CaSnO3 [R-3] was studied in DFT-PBEsol, where its lowest zone-centre optic mode frequency (negative when imaginary) equals 151.3 cm^-1, its average electronic part of the relative permittivity equals 3.924 and its directionally averaged long-wavelength refractive index equals 1.981. Ir8Cu [I4/mmm, #139] was studied in DFT-r2SCAN, where its average Bader volume of Ir equals 14.5 Å3 and its average Bader volume of Cu equals 9.9 Å3.